r2SCAN with HSE06 band edges run on tetragonal NdSF in P4/nmm, point defect Br(S), optimal growth conditions for forming the defect (remark: further charges may be stable) finished: formation energy (E_F = E_g/2) = -1.14 eV
HSE06 hybrid DFT run on trigonal ordered Ge₀.₇₅Si₀.₂₅O₂ in P3₂21, point defect Oᵢ finished: zero-phonon transition energy for hole capture by the q = -1 defect = 3.62 eV, reorganisation energy λ for hole capture by a centre of charge -1 = 2.89 eV
r2SCAN meta-GGA run on tetragonal YCa₄S₅ in I4/mmm finished: shear modulus = 47.2 GPa, Young's modulus = 115 GPa, Poisson ratio = 0.22, mass density = 3.02 g/cm^3, bulk modulus B = 68.3 GPa, A_U = 0.44
MVS run on monoclinic Ti₂HfMgO₇ in C2, point defect Se(O) (site 1 of 4), on 1 of 21 sublattice sites finished: theoretical largest energy gap near the Fermi level = 3.114 eV, theoretical highest occupied to lowest unoccupied eigenvalue gap = 3.114 eV
r2SCAN meta-GGA run on tetragonal RhFeCr in I4mm finished: shear modulus = 71.4 GPa, Young's modulus = 187 GPa, Poisson ratio = 0.31, mass density = 8.71 g/cm^3, bulk modulus B = 161 GPa, A_U = 2.4
HSE06 hybrid DFT run on orthorhombic ThCe₂O₆ in Immm finished: theoretical band-gap energy = 3.46 eV
r2SCAN + SOC run on orthorhombic AgYSrTe₂S in Cmcm (remark: The undoped crystal's own electrons and holes change the coefficient by 10 μV/K or more up to 10¹⁸ per cm³ at 900 K, and the second set's often at heavier doping and lower temperature too. Those values hang on the gap, and on giving electrons and holes the same relaxation time. r2SCAN usually makes a gap too narrow. HSE06 gives these bands a gap of 1.39 eV) finished: intrinsic Seebeck coefficient at 900 K = -10 μV/K
r2SCAN meta-GGA run on tetragonal GaPd₃Sr₂Si₄ in P4̄m2 finished: absorptive part of the interband relative permittivity at 0.5 eV = 71, absorptive part of the interband relative permittivity at 0.75 eV = 41, absorptive part of the interband relative permittivity at 1 eV = 26, absorptive part of the interband relative permittivity at 1.25 eV = 25, absorptive part of the interband relative permittivity at 1.5 eV = 19, absorptive part of the interband relative permittivity at 2 eV = 12
HSE06 hybrid DFT run on Bi3WO7 in C2 finished: theoretical minimum vertical gap between the valence and conduction bands = 1.39 eV
r2SCAN meta-GGA run on rhombohedral Zn₂MgSr₄ in R3̄m finished: CIELAB lightness = 76, CIE 1976 a* coordinate = 2, b* value = -2, colour coordinate C* (CIELAB) = 2
r2SCAN meta-GGA run on Ca2YBiO6 in R3 finished: zz component of the Y electric-field-gradient tensor in its principal axis system = 2.62 ×10²¹ V/m², EFG asymmetry parameter η at the Y site = 0.00, zz component of the Bi electric-field-gradient tensor in its principal axis system = 2.17 ×10²¹ V/m², EFG asymmetry parameter η at the Bi site = 0.00, Bi quadrupolar coupling magnitude = 22.2 MHz, highest zero-field quadrupole resonance frequency of the Bi nuclei = 3.70 MHz
DFT-LDA run on tetragonal Cr₂CuSe₄ in I4₁/amd, point defect Bi(Cu), on 1 of 4 sublattice sites finished: average DOS within approximately ±0.4 eV of the Fermi level = 0.312 states/eV per atom, spin polarisation near the Fermi level = 76.52 %, M_tot per cell = 22.04 μ_B, maximum local spin moment = 3.183 μ_B
r2SCAN+U+rVV10 run on monoclinic FeAgNaCl₅ in C2/c finished: zz component of the Fe electric-field-gradient tensor in its principal axis system = 1.52 ×10²¹ V/m², EFG asymmetry parameter η at the Fe site = 0.70
RS-DDH run on titanite-type CaGe₂O₅ in C2/c, uniaxial [010] strain of -3% finished: theoretical band-gap energy = 5.83 eV
r2SCAN+U run on orthorhombic MoUO₅ in Pcca, for T = 600 K finished: 50% quantile of the κ_L-weighted phonon frequency distribution = 70 cm⁻¹, 90% quantile of the κ_L-weighted phonon frequency distribution = 393 cm⁻¹
r2SCAN + SOC run on rhombohedral Cu₄BaAs₂ in R3̄m, electrons as charge carriers (remark: The undoped crystal's own electrons and holes change the coefficient by 10 μV/K or more up to 10²¹ per cm³ at 300 K, up to 10²¹ at 600 K and up to 10²¹ at 900 K, and the second set's often at heavier doping and lower temperature too. Those values hang on the overlap, and on giving electrons and holes the same relaxation time. r2SCAN can close a real gap) finished: maximum power factor per unit relaxation time (PF/τ) at 300 K = 1.0 ×10¹⁰ W/(m K² s), maximum power factor per unit relaxation time (PF/τ) at 600 K = 2.4 ×10¹⁰ W/(m K² s)